Simulation summary

Formula & Symmetry & Theory & Density of states at the Fermi level [per eV per atom] \\
\hline
ScRe₃OsSi₂ & Amm2 & r²SCAN & 0.47 \\